Calculations on Sr2CrRuO6 (C2/m, no. 12) with r2SCAN+U yield a local magnetic moment on Cr of 2.25 μ_B and a local magnetic moment on Ru of -1.45 μ_B.